Calculated properties

Calculations on α-Ga₂O₃ [R3̄c, No. 167] (biaxially strained by -1.2% in the (101̄0) plane) with MACE-MPA-0 (machine-learned potential) yield an E_strained − E_unstrained of 2.944 meV/atom and a half-trace of the in-plane stress tensor (compression negative) of -3.995 GPa.